First-principles data

1. Al2GeTe (space group I-42d, No. 122), (001) surface plane, terminated by half a layer of Al, with GeTe beneath: r2SCAN+rVV10 outward displacement of the outermost Al atoms relative to the slab centre -1.50 Å
2. Zn2MnPd2O8 (space group C2/m, No. 12), (310) surface plane, O-terminated, with O beneath: r²SCAN outward displacement of the outermost O atoms relative to the slab centre -0.05 Å
3. Mn2Co4GaSi (space group R-3m, No. 166), (11-20) surface plane, Mn2Co4GaSi-terminated, with Mn2Co4GaSi beneath: r²SCAN outward displacement of the outermost Co atoms relative to the slab centre 0.04 Å, outward displacement of the outermost Mn atoms relative to the slab centre 0.03 Å, outward displacement of the outermost Si atoms relative to the slab centre -0.18 Å, outward displacement of the outermost Ga atoms relative to the slab centre 0.02 Å
4. ErPtAl (space group Pnma), (100) surface, ending in Er over Al: r²SCAN outward displacement of the outermost Er atoms relative to the slab centre -0.22 Å
5. NbCl4 (space group C2/m, No. 12), (100) surface plane, Cl-terminated, with Cl and 2 Cl beneath: r2SCAN+rVV10 outward displacement of the outermost Cl atoms relative to the slab centre 0.02 Å
6. C9H4MnN2O4 (space group P21/c, No. 14), (10-3) surface plane, terminated by O (out of C3ONH), with H (out of COH2), C (out of MnC2ON), CH (out of C2OH), CO (out of C2OH), MnCON (out of MnC2ON), COH (out of COH2), C3ONH, 2 C, C3NH (out of C3ONH) and COH2 beneath: r2SCAN+rVV10 outward displacement of the outermost O atoms relative to the slab centre -0.08 Å
7. Ca4In2N (space group I41/amd), (001) surface, ending in In over Ca: r²SCAN outward displacement of the outermost In atoms relative to the slab centre -0.32 Å
8. Ba2CaF6 (space group Immm), (013) surface, ending in F over 2 F: r²SCAN outward displacement of the outermost F atoms relative to the slab centre -0.10 Å
9. SnSb2Te4 (space group R-3m), (10-14) surface, ending in Te over Sb: r2SCAN+rVV10 outward displacement of the outermost Te atoms relative to the slab centre -0.09 Å
10. Hf2Ta2C3 (space group C2/m, No. 12), (001) surface plane, Hf-terminated, with C beneath: r²SCAN outward displacement of the outermost Hf atoms relative to the slab centre -0.12 Å
11. AuScO2 (space group R-3m, No. 166), (01-15) surface plane, terminated by half a layer of Au, with O beneath: r²SCAN outward displacement of the outermost Au atoms relative to the slab centre -0.80 Å
12. orthorhombic NaBF4, (001) surface plane, F-terminated, with NaBF2 beneath: r²SCAN outward displacement of the outermost F atoms relative to the slab centre -0.02 Å
13. GaAlN2 (space group P3m1, No. 156), (11-20) surface plane, GaAlN2-terminated, with GaAlN2 beneath: r²SCAN outward displacement of the outermost Ga atoms relative to the slab centre -0.17 Å, outward displacement of the outermost Al atoms relative to the slab centre -0.22 Å
14. Sr3CaIrO6 (space group R-3c, No. 167), (11-20) surface plane, terminated by 2 Sr, with 2 O beneath: r²SCAN outward displacement of the outermost Sr atoms relative to the slab centre -0.24 Å
15. ZrSnS3 (space group Pnma), (101) surface, ending in Sn over S and S: r2SCAN+rVV10 outward displacement of the outermost Sn atoms relative to the slab centre -0.17 Å
16. Ho3Co2Ge3 (space group Cmcm, No. 63), (010) surface plane, terminated by 2 Ho, with 2 Ge beneath: r²SCAN outward displacement of the outermost Ho atoms relative to the slab centre -0.13 Å